Computed values

Q: What does r²SCAN+rVV10 give for Cs2WSe4 (Pnma)?
A: The cell volume is 1011 Å³ and the number of formula units Z is 4.